Computed values

| Crystal | Space group | Method | Result |
|---|---|---|---|
| RbLiZnO2 | C2/c, monoclinic | DFT-r2SCAN | unit cell volume 270.0 Å³; number of formula units Z 4; volume per atom 13.50 Å³ |
| rock-salt titanium(III) nitride | - | DFT-r2SCAN | unit cell volume 76.27 Å³; number of formula units Z 4 |
| Rb4PI | R-3m, rhombohedral | DFT-HSE06 | unit cell volume (hexagonal axes, 18 atoms) 922.1 Å³ |
| Ba2AuNiSb2 | P-6m2, hexagonal | MACE-MPA-0 (machine-learned potential) | volume of the conventional unit cell 179.3 Å³; number of atoms in the cell 6 |
| CaNbO3 | R3c, rhombohedral | DFT-PBEsol | unit cell volume (hexagonal axes) 368.2 Å³; number of formula units Z 6 |
| Ru2AsP3 | Pm | DFT-r2SCAN | cell volume V 90.84 Å³; number of atoms in the cell 6; volume per atom 15.14 Å³ |
| MgZrMn4 | F-43m, cubic | MACE-MPA-0 (machine-learned potential) | cell volume 339.7 Å³; number of formula units Z 4; volume per atom 14.16 Å³ |
| LiZnSbO4 | Imma, orthorhombic | DFT-r2SCAN | unit cell volume 306.9 Å³; number of atoms in the cell 28 |
| Sc4InSnC2 | P-6m2, hexagonal | DFT-r2SCAN | unit-cell volume 147.1 Å³; number of formula units Z 1 |
| pyrite-type SiP2 | Pa-3 | PBE+D3 | volume of the unit cell 182.2 Å³; number of atoms in the cell 12 |
| Sc3Al5O12 | Ia-3d | DFT-r2SCAN | unit-cell volume 1589 Å³; number of atoms in the cell 160 |
| Ir2HfGa | I4/mmm, tetragonal | DFT-r2SCAN | volume of the unit cell 124.6 Å³; number of atoms in the cell 8 |